DFT results

Formula & Symmetry & Functional & Result \\
\hline
YP5 & P21/m & SG4 & volume of the conventional unit cell (12 atoms) 230.3 Å³ \\
TiPdAgIn & F$\bar{4}$3m, cubic & GGA-PBEsol & volume of the conventional unit cell 266.5 Å³; number of formula units Z 4 \\
MgVPI & P4/mmm, tetragonal & GGA-PBE & volume of the conventional unit cell (4 atoms) 85.86 Å³; volume per atom 21.47 Å³ \\
Mg$_2$Ti$_3$Se$_8$ & P2$_1$3, cubic & r²SCAN+rVV10 & volume of the conventional unit cell 1214 Å³; number of formula units Z 4; volume per atom 23.34 Å³ \\
Mn2FeGe & F-43m & MACE-MPA-0 (machine-learned potential) & volume of the conventional unit cell (Z = 4) 189.4 Å³; volume per atom 11.84 Å³ \\
In$_4$Ga$_3$P$_3$Se$_6$ & F222, orthorhombic & r²SCAN+rVV10 & volume of the conventional unit cell (64 atoms) 1632 Å³; volume per atom 25.50 Å³ \\
LuGaAl$_2$O$_6$ & R3, rhombohedral & SevenNet-l3i5 (machine-learned potential) & volume of the conventional unit cell (hexagonal axes, Z = 3) 305.5 Å³ \\
Hf3Ru3BiAsP & P-6 & DFT-LDA & volume of the conventional unit cell 147.7 Å³; number of formula units Z 1 \\
Sc$_2$ZnCoGa$_4$ & Amm2, orthorhombic & GGA-PBEsol & volume of the conventional unit cell 252.0 Å³; number of formula units Z 2 \\
AlB$_4$N$_5$ & R3m, rhombohedral & PET-OMAD-S (machine-learned potential) & volume of the conventional unit cell (hexagonal axes, Z = 3) 202.5 Å³ \\
CFN & Imm2, orthorhombic & rev-vdW-DF2 & volume of the conventional unit cell (6 atoms) 96.73 Å³; volume per atom 16.12 Å³ \\
NbO-type MoN & - & r²SCAN & volume of the conventional unit cell (Z = 3) 68.85 Å³; volume per atom 11.48 Å³ \\